## FeClF2 (space group Cc)
r2SCAN+U results
crystallographic density D_x: 3.47 g/cc
ΔE vs. competing phases: 92 meV per atom

## copper manganese selenide (CuMn2Se4) (space group No. 227), transition: Curie
DFT-PBE results
ΔE (magnetically ordered → spin-disordered): 39 meV per spin
fraction of the local moment magnitude retained in the spin-disordered state: 96 %
pressure change on spin disordering: -0.7 GPa

## CsCl-type PdCa (space group No. 221)
SCAN results
cell volume per atom: 21 Å^3/atom

## zirconium ruthenium boride (ZrRuB) (space group No. 189)
DFT-r2SCAN results
net spin moment: 0.0 μ_B/atom

## LuOCl (space group No. 166)
DFT-PBE results
crystallographic density D_x: 6.07 g/cc
ΔE vs. competing phases: -78 meV per atom
cohesive energy per atom: 5.96 eV/atom

## Cs2PtHg (space group Cmcm)
DFT-PBE results
crystallographic density D_x: 7.00 g/cc
cohesive energy per atom: 1.91 eV/atom
density of states at the Fermi level: 0.22 per eV per atom

## AgAlI4 (space group I41/a)
r2SCAN+rVV10 results
static dielectric constant κ: 6

## Ca2Cu3ZnSi4 (space group P-4m2), wavelength: 555, thickness: 10
DFT-PBEsol results
b* value: -3
chroma C*: 4
solar absorption efficiency of a flat surface: 46 %
light transmittance τ_v of a layer of thickness 10 nm under daylight illumination: 31 %
width of the photon-energy interval showing hyperbolic behaviour: 0.00 eV
polarization-dependent reflectance difference (555 nm): 16 points